Simulation summary

ZrMgN2 in #166, O-for-N substitution / r2SCAN with HSE06 band edges (remark: further charges may be stable) / transition level below conduction band (+1/0): 0.00 eV
ZnInGaO4 in R3m, Sc on Zn's site / r2SCAN with HSE06 band edges (remark: further charges may be stable) / transition level below conduction band (+1/0): 0.03 eV
BeCN2 in #122, P-for-N substitution / r2SCAN with HSE06 band edges (remark: further charges may be stable) / transition level below conduction band (+4/+2): 5.15 eV / transition level above valence band (+2/+1): 0.85 eV / transition level below conduction band (+2/+1): 4.96 eV / transition level above valence band (+1/0): 1.47 eV / transition level below conduction band (+1/0): 4.33 eV
wolframite-type GaTaO4 in P2/c, V on Ta's site / r2SCAN with HSE06 band edges (remark: further charges may be stable) / transition level below conduction band (+4/+3): 4.73 eV / transition level above valence band (+3/+2): 0.62 eV / transition level below conduction band (+3/+2): 4.53 eV / transition level above valence band (+1/0): 0.89 eV / transition level below conduction band (+1/0): 4.25 eV
NbCuO3 in #14, F-for-O substitution, crystallographic site 4e, x/a = 0.25, y/b = 0.62, z/c = 0.01 / r2SCAN with HSE06 band edges (remark: further charges may be stable) / transition level below conduction band (+1/0): 0.01 eV
In2Sc4O9 in #165, O self-interstitial / r2SCAN with HSE06 band edges / transition level below conduction band (+2/+1): 5.07 eV / transition level above valence band (+1/0): 0.88 eV / transition level below conduction band (+1/0): 4.55 eV / transition level above valence band (0/-2): 2.82 eV / transition level below conduction band (0/-2): 2.61 eV
perovskite HfSrS3 in #62, Hf-on-Sr antisite / HSE06 (remark: further charges may be stable) / transition level below conduction band (+2/+1): 0.02 eV / transition level above valence band (+1/0): 2.32 eV / transition level below conduction band (+1/0): 0.00 eV
rhombohedral TiBaO3 in #160, Co-for-Ba substitution / r2SCAN with HSE06 band edges / transition level below conduction band (+2/+1): 2.59 eV / transition level above valence band (+1/0): 1.53 eV / transition level below conduction band (+1/0): 2.43 eV / transition level above valence band (0/-1): 3.38 eV / transition level below conduction band (0/-1): 0.58 eV
Ag4CdSi2S7 in Cc, Si vacancy, site 4a at 0.14 0.19 0.72 / HSE06 / transition level below conduction band (+2/+1): 2.33 eV / transition level above valence band (+1/0): 0.31 eV / transition level below conduction band (+1/0): 2.07 eV / transition level above valence band (0/-2): 1.28 eV / transition level below conduction band (0/-2): 1.10 eV
W2La2O9 in #2, Nb-for-W substitution, 2i site at (0.34, 0.35, 0.8) / r2SCAN with HSE06 band edges / transition level below conduction band (+1/0): 4.13 eV / transition level above valence band (0/-1): 1.05 eV / transition level below conduction band (0/-1): 3.44 eV
Sr3TeS2 in #71, Cl-for-S substitution / r2SCAN+rVV10 with HSE06 band edges / transition level below conduction band (+1/0): 0.04 eV
rutile SnO2, As-for-Sn substitution / DD-RSH-CAM / transition level below conduction band (+1/0): 0.03 eV
Sn2CaF6 in #2, O-for-F substitution, 2i site at (0.41, 0.94, 0.11) / r2SCAN+rVV10 with HSE06 band edges / transition level below conduction band (+3/+2): 4.15 eV / transition level below conduction band (+2/+1): 4.00 eV / transition level above valence band (+1/-1): 1.48 eV / transition level below conduction band (+1/-1): 2.82 eV
wakefieldite (VYO4), vanadium self-interstitial / r2SCAN with HSE06 band edges (remark: further charges may be stable) / transition level below conduction band (+5/+4): 4.32 eV / transition level below conduction band (+4/+3): 3.53 eV / transition level above valence band (+3/+2): 2.10 eV / transition level below conduction band (+3/+2): 2.39 eV
Zr3N4 in Pnma, Ta on Zr's site, site 4c at 0.07 0.25 0.12 / r2SCAN with HSE06 band edges (remark: further charges may be stable) / transition level below conduction band (+1/0): 0.01 eV
MgCd3O4 in Pmmm, Cl on O's site, site 2s at 0.5 0 0.22 / r2SCAN with HSE06 band edges (remark: further charges may be stable) / transition level below conduction band (+1/0): 0.00 eV